First-principles data

## eulytine-type Bi4Ge3O12
DFT (r2SCAN) results
bismuth phonon band centre: 108 cm⁻¹
germanium phonon band centre: 299 cm⁻¹
oxygen phonon band centre: 420 cm⁻¹

## monoclinic SnScF7 in #14
DFT (r2SCAN) results
scandium phonon band centre: 281 cm⁻¹
tin phonon band centre: 229 cm⁻¹
fluorine phonon band centre: 310 cm⁻¹